Computed values

With hybrid DFT (HSE06), we obtain for Ta$_2$VMo in Fm$\bar{3}$m, #225 a volume of the unit cell (Z = 4) of 257.6 Å³.